Simulation summary

## triclinic LiMn₂TiO₆ [P1]
r2SCAN+U results
V/N: 9.8 Å^3/atom

## amorphous Si₄₀N₄₀O₂₀, Cl-on-O substitution
DFT-HSE06 results
remark: this method missed its lab check in oxides; a learned potential made the glass; often inside a band
standard deviation of the vertical 0 → -1 trap level above the valence band edge, taken over sites: 0.49 eV

## hexagonal AmBr₃ (americium tribromide) [P6₃/m]
DFT-PBEsol results
modulus of rigidity (Hill average): 16.33 GPa
Young's modulus (Voigt–Reuss–Hill average): 41.69 GPa
C11: 44.06 GPa
C12: 15.47 GPa
C13: 29.09 GPa
C33: 56.18 GPa

## tetragonal MoPd₃Pt₁₂ [P4/mmm]
DFT-r2SCAN results
occupation n_4d per Mo atom: 5.1
E_F-referenced center of mass of the occupied Mo 4d partial DOS: -3.62 eV
occupation n_4d per Pd atom: 9.2
E_F-referenced center of mass of the occupied Pd 4d partial DOS: -2.77 eV
occupation n_5d per Pt atom: 8.9
E_F-referenced center of mass of the occupied Pt 5d partial DOS: -3.49 eV